With r2SCAN, we obtain for Zn4Au2Sr3 (No. 12) a CIELAB lightness L* of 83, an a* coordinate in CIELAB color space of -1, a CIELAB yellow-blue coordinate b* of 1 and a chroma C* of 1.
Calculations on GeNbTe (No. 129) with r²SCAN+rVV10 yield a CIELAB lightness L* of 72, an a* coordinate in CIELAB color space of -2, a CIELAB yellow-blue coordinate b* of -1 and a chroma C* of 2.